DFT results

LaRuRh2Ga4 (space group R-3m) | r²SCAN | energy above the convex hull: 54 meV/atom | E_coh per atom: 4.73 eV atom⁻¹ | DOS at EF: 0.37 per eV per atom | unrenormalised electronic heat capacity coefficient: 6.88 mJ/(mol K²) | theoretical density: 8.70 g cm⁻³
PdVTe5 (space group Cmcm) | r2SCAN+rVV10 | energy above the convex hull: 92 meV/atom | E_coh per atom: 3.42 eV atom⁻¹ | DOS at EF: 0.35 per eV per atom | unrenormalised electronic heat capacity coefficient: 5.74 mJ/(mol K²) | theoretical density: 7.07 g cm⁻³ | energy of formation including the spin-orbit interaction: -0.288 eV atom⁻¹
Ag6CaGe2 (space group P4/mmm) | r²SCAN | energy above the convex hull: 34 meV/atom | E_coh per atom: 3.16 eV atom⁻¹ | DOS at EF: 0.31 per eV per atom | unrenormalised electronic heat capacity coefficient: 6.66 mJ/(mol K²) | theoretical density: 8.05 g cm⁻³
TiUBa2S6 (space group C2/m) | r2SCAN+rVV10 | energy above the convex hull: 30 meV/atom | E_coh per atom: 5.41 eV atom⁻¹ | DOS at EF: 0.35 per eV per atom | unrenormalised electronic heat capacity coefficient: 8.3 mJ/(mol K²) | theoretical density: 5.06 g cm⁻³ | energy of formation including the spin-orbit interaction: -2.038 eV atom⁻¹
Bi3Ca4Sr2O2 (space group I4/mmm) | r2SCAN+rVV10 | energy above the convex hull: 112 meV/atom | E_coh per atom: 4.18 eV atom⁻¹ | DOS at EF: 0.41 per eV per atom | unrenormalised electronic heat capacity coefficient: 10.6 mJ/(mol K²) | theoretical density: 5.53 g cm⁻³ | energy of formation including the spin-orbit interaction: -1.816 eV atom⁻¹
NbW4Ir5 (space group P4/mmm) | r²SCAN | energy above the convex hull: 43 meV/atom | E_coh per atom: 7.74 eV atom⁻¹ | DOS at EF: 0.48 per eV per atom | unrenormalised electronic heat capacity coefficient: 11.4 mJ/(mol K²) | theoretical density: 19.72 g cm⁻³ | energy of formation including the spin-orbit interaction: -0.344 eV atom⁻¹
Sc6AsS3 (space group P2_1/m) | r²SCAN | energy above the convex hull: 35 meV/atom | E_coh per atom: 5.16 eV atom⁻¹ | DOS at EF: 0.57 per eV per atom | unrenormalised electronic heat capacity coefficient: 13.5 mJ/(mol K²) | theoretical density: 3.72 g cm⁻³
Ca2MgAu2Ga3 (space group Cm) | r²SCAN | energy above the convex hull: 55 meV/atom | E_coh per atom: 3.27 eV atom⁻¹ | DOS at EF: 0.41 per eV per atom | unrenormalised electronic heat capacity coefficient: 7.68 mJ/(mol K²) | theoretical density: 7.17 g cm⁻³ | energy of formation including the spin-orbit interaction: -0.632 eV atom⁻¹